| Crystal | Space group | Method | Result |
|---|---|---|---|
| intermetallic V12CuAl3 | Pmmm | r2SCAN | unit cell volume (Z = 1) 218.2 Å³ |
| intermetallic KCu2Au3 | P6/mmm | r2SCAN | volume of the unit cell 114.6 Å³; number of formula units Z 1 |